Calculated properties

compound & symmetry & case & method & remark & result \\
\hline
monoclinic Br5Ca5Ga & No. 12 & - & r²SCAN+rVV10 shifted to the HSE06 gap & - & computed excess of the optical onset over the energy gap 0.12 eV; direct absorption edge (α = 10 μm⁻¹) 1.41 eV; α_direct at λ = 589 nm 29 per μm; ideal PCE at 0.5 μm absorber thickness (direct transitions only) 29.4 % \\
tetragonal N11Si6Sm3 & No. 100 & - & r²SCAN & signs depend on the cell's orientation & SHG coefficient d31 3.78 pm/V; SHG coefficient d33 -2.67 pm/V \\
Rb4TlCl5 & I4/m & - & r²SCAN+rVV10 & - & modulus of elasticity in shear 8.3 GPa; modulus of elasticity 21.9 GPa; Poisson ratio (ν) 0.32; density ρ 3.49 g/cm^3; bulk modulus under hydrostatic loading 19.8 GPa; Ranganathan–Ostoja-Starzewski anisotropy index 4.6 \\
tetragonal GaMoY & No. 129 & - & SevenNet-l3i5 (machine-learned potential) & doubtful: it relaxed to a cell whose proportions differ from the given one's by over 8% & volume per atom 20.7 Å³ per atom \\
cubic Cu6O8Zn & No. 225 & - & r²SCAN & - & K0 152 GPa \\
L21 Co2CrGa & - & germanium substitutional on gallium, 1 of 8 replaced & r²SCAN & - & spin polarization near the Fermi level 62.97 %; M_tot per cell 25.55 μ_B; maximum spin magnetic moment on a single atom 1.796 μ_B \\
BaMgAsH & P4/nmm & - & DFT-LDA & - & computed bandgap energy 1.12 eV \\
amorphous InGaZnO4 & - & tellurium substitutional on indium & HSE & this method missed its lab check; a learned potential made the glass; often inside a band & std. dev. over sites, vertical level vs. VBM, +2 → +3 0.47 eV; std. dev. over sites, vertical level vs. VBM, +1 → +2 0.20 eV \\
monoclinic CdF6W & No. 12 & - & HSE & - & largest absolute integrated magnetization in any W atomic sphere 0.91 μ_B \\
rhombohedral Mn5Ni8Sn3 & No. 166 & - & r²SCAN & - & modulus of elasticity in shear 40 GPa; modulus of elasticity 109 GPa \\
trigonal Cd6CsTe8Tl3 & No. 164 & - & r²SCAN+rVV10 & - & modulus of elasticity in shear 12 GPa; modulus of elasticity 32 GPa \\
orthorhombic BeGaP3Si & No. 17 & - & r²SCAN+rVV10 & - & density ρ 3.11 g/cm^3; energy above the convex hull of competing phases 17 meV/atom; cohesion energy 4.19 eV/atom \\
rhombohedral In4SSeTe2 & No. 160 & (0001) in-plane biaxial strain of +0.75% & HSE06+D3 & - & volume per atom 32.4 Å³ per atom \\
hexagonal Fe3Ge2Zr & No. 194 & - & r²SCAN & - & modulus of elasticity in shear 59 GPa; modulus of elasticity 155 GPa \\
rhombohedral Al2Ga3InN6 & No. 146 & - & GGA-PBEsol & - & lowest ω_opt(Γ) (< 0 if imaginary) 126.6 cm-1 \\
monoclinic LiN2Ta & No. 15 & - & r²SCAN & - & electron DOS mass mde 0.63 m_e; effective density of states in the conduction band at 300 K 1.3e+19 cm⁻³; splitting between the lowest and second-lowest conduction bands 1.09 eV; mh* 0.91 m_e; hole density-of-states effective mass 1.2 m_e; effective density of states in the valence band at 300 K 3.4e+19 cm⁻³ \\
trigonal BaBrLuO6 & No. 149 & lattice fixed to that of BaLuO6I & WC & - & computed bandgap energy 0.43 eV \\
rhombohedral Ni3O24P6Sb2Ti & No. 146 & - & r²SCAN+U & - & second-order elastic constant C15 3.7 GPa \\
(100)-oriented orthorhombic BaGeSe4Zn surface & No. 40 & terminated by half a layer of Ba over Se & r²SCAN+rVV10 & - & direction-averaged surface stress (tensile positive) -0.1 N/m \\
monoclinic AlGe2La2 & No. 15 & - & r²SCAN & - & germanium 4s occupation number per atom 1.3; normalized first moment of the occupied Ge 4s projected density of states about EF -8.29 eV; germanium 4p occupation number per atom 2.8; normalized first moment of the occupied Ge 4p projected density of states about EF -2.39 eV \\
trigonal CdF6GaNa & No. 163 & - & r²SCAN & - & volume per atom 12.9 Å³ per atom \\
monoclinic Mn2NbO8Ta & No. 3 & - & PBEsol+SOC & - & maximum spin magnetic moment on a single atom 3.561 μ_B; largest magnitude of the atomic orbital moment μL 0.010 μ_B \\
trigonal Co3Fe2Si & No. 164 & - & r²SCAN & - & formation energy -0.34 eV/atom \\
trigonal AsTe2Y3 & No. 164 & - & GGA-PBEsol & - & average DOS within approximately ±0.2 eV of the Fermi level 0.453 states/eV per atom; isotropic shear modulus μ (Hill approximation) 38.25 GPa; modulus of elasticity (Hill average) 97.47 GPa; stiffness matrix element C11 122.7 GPa; stiffness matrix element C12 35.69 GPa; stiffness matrix element C13 58.07 GPa \\
tetragonal Mg3P2Rh5 & No. 127 & - & r²SCAN & - & Rh-4d N(EF) per eV per Rh atom 0.32; P-3p N(EF) per eV per P atom 0.21 \\
tetragonal CoPtSc2 & No. 123 & - & r²SCAN & - & density of states at the Fermi energy 0.35 per eV per atom \\
I41/amd Sn(110) on Fm-3m LaMg3(110), fit 2 & - & - & r²SCAN+rVV10 & - & work of separation per unit area 2.06 J/m^2; minimum distance across the interface d_min 2.97 angstrom; ΔΦ (Sn relative to LaMg3) 0.824 eV \\
monoclinic Fe2Ir & No. 12 & - & r²SCAN & - & density of states at the Fermi energy 0.50 per eV per atom \\
orthorhombic B6RuSc2 & No. 55 & - & r²SCAN & - & Sc-3d N(EF) per eV per Sc atom 0.23; Ru-4d N(EF) per eV per Ru atom 0.18; B-2p N(EF) per eV per B atom 0.038 \\
monoclinic Rb2S4Sn2Sr & No. 12 & (001) in-plane biaxial strain of +1% & GGA-PBEsol & - & volume per atom 29.9 Å³ per atom \\
CdZnSe2 & R3m & interstitial H & r²SCAN+rVV10 with HSE06 band edges & - & trap level Et − Ev (+/-) 1.31 eV; trap depth Ec − Et (+/-) 0.42 eV \\
Zr6VTe2 & P-62m & - & r²SCAN & - & log-log slope of magnetic moment versus volume 3.41; bulk modulus under hydrostatic loading 106 GPa \\